a-W$_{62}$Zn$_{38}$
functional: r2SCAN
remark: a learned potential made the glass; some cells are partly ordered; this method failed its lab check
κ$_{total}$ at 300 K: 4.48 W/(m·K)
κ$_{el}$(300 K): 3.94 W/(m·K)
κ$_{ph}$ at 300 K: 0.54 W/(m·K)